DFT results

With rev-vdW-DF2, we obtain for CoGe (Pm-3m) a unit cell volume (Z = 1) of 24.91 Å³ and a volume per atom of 12.46 Å³. Calculations on SnHfFeLiO6 (R3) with HSE06 hybrid DFT (remark: not the ground state) yield a conventional cell volume (hexagonal axes) of 336.8 Å³ and a number of atoms in the cell of 30. With GGA-PBE, we obtain for DyOsB2 (Pnma) a unit-cell volume of 200.2 Å³ and a number of atoms in the cell of 16. Calculations on Ga2In3P3As2 (R3m) with GGA-PBEsol yield a unit cell volume (hexagonal axes) of 729.1 Å³, a number of formula units Z of 3 and a volume per atom of 24.30 Å³.